{"compound": "Mn₅Si₃O₁₂", "space_group": "Ia3̄d", "method": "PBE", "remark": "in its own antiferromagnetic order", "net magnetic moment [μB per formula unit]": 0.00}